First-principles data

crystal & space group & theory & remark & result \\
\hline
YMgNi2Ge2 & P-3m1 & PBEsol & - & unit cell volume (6 atoms) 95.88 Å³ \\
monoclinic Bi$_{4}$RhNi & P2/m, No. 10 & r²SCAN & - & unit cell volume (6 atoms) 146.9 Å³; volume per atom 24.48 Å³ \\
tetragonal In$_{2}$NAs & P-4m2, No. 115 & PBE+D3(BJ) & - & unit cell volume 86.61 Å³; number of atoms in the cell 4; volume per atom 21.65 Å³ \\
tetragonal Be$_{2}$SiC$_{2}$ & P4$_{2}$/nmc, No. 137 & r2SCAN+rVV10 & - & unit cell volume (10 atoms) 81.80 Å³; volume per atom 8.180 Å³ \\
tetragonal Co$_{4}$La & I4/mmm, No. 139 & r²SCAN & - & unit cell volume (Z = 2) 159.7 Å³; volume per atom 15.97 Å³ \\
orthorhombic MoW$_{2}$ & Fmmm, No. 69 & PET-OMAD-S (machine-learned potential) & - & unit cell volume (Z = 4) 187.1 Å³ \\
tetragonal TiPbO$_{3}$ & P4mm, No. 99 & r²SCAN & - & unit cell volume (5 atoms) 65.17 Å³ \\
hexagonal K$_{2}$Cs$_{4}$SbP & P-6m2, No. 187 & SCAN & - & unit cell volume 370.5 Å³; number of formula units Z 1; volume per atom 46.32 Å³ \\
trigonal Li$_{2}$H$_{6}$PtO$_{6}$ & P-3, No. 147 & MACE-MPA-0+D3(BJ) (machine-learned potential) & - & unit cell volume 111.6 Å³; number of formula units Z 1 \\
Ca3Pd2Al9 & Immm & r²SCAN & - & unit cell volume 539.6 Å³; number of atoms in the cell 28 \\
tetragonal NiLu$_{2}$P$_{2}$ & P-4m2, No. 115 & r²SCAN & - & unit cell volume (5 atoms) 90.70 Å³ \\
Ta2Nb3Te4 & Cm & r²SCAN & doubtful: it relaxed to a cell whose proportions differ from the given one's by over 8% & unit cell volume 428.2 Å³; number of formula units Z 2; volume per atom 23.79 Å³ \\
monoclinic As$_{2}$Te$_{3}$ & - & rVV10 & - & unit cell volume 608.1 Å³; number of formula units Z 4; volume per atom 30.40 Å³ \\
CdZnSi2Sb4 & I-4 & r²SCAN & - & unit cell volume (16 atoms) 462.2 Å³ \\
WFe3 & Immm & r²SCAN & - & unit cell volume (Z = 2) 100.2 Å³; volume per atom 12.52 Å³ \\
trigonal ordered Si$_{0.5}$Ge$_{0.5}$ & P-3m1, No. 164 & r²SCAN & - & unit cell volume (4 atoms) 85.38 Å³ \\
orthorhombic Al$_{2}$Cu$_{3}$Ir & Cmmm, No. 65 & LDA & - & unit cell volume (Z = 2) 150.2 Å³ \\
hexagonal Pt$_{2}$IrY$_{3}$Mg$_{3}$ & P-62m, No. 189 & PBEsol & - & unit cell volume (9 atoms) 185.0 Å³; volume per atom 20.55 Å³ \\
ZnGeO3 & C2/c & rigid-ion Morse (force field) & - & unit cell volume (Z = 8) 532.3 Å³ \\
monoclinic Sn$_{2}$Zn$_{2}$Au$_{2}$Sc$_{3}$ & Cm, No. 8 & HSE06 & - & unit cell volume 356.4 Å³; number of atoms in the cell 18; volume per atom 19.80 Å³ \\
Si3GeC4 & Amm2 & PBEsol & - & unit cell volume (16 atoms) 179.3 Å³; volume per atom 11.21 Å³ \\
orthorhombic AlFeAg$_{2}$F$_{7}$ & Imma, No. 74 & PBE+U & - & unit cell volume (Z = 4) 595.8 Å³; volume per atom 13.54 Å³ \\
tetragonal TaRhO$_{4}$ & I4$_{1}$md, No. 109 & LDA & - & unit cell volume (Z = 4) 261.2 Å³ \\
monoclinic Ti$_{2}$Sc$_{2}$O$_{7}$ & C2/m, No. 12 & HSEsol & - & unit cell volume 280.7 Å³; number of atoms in the cell 22 \\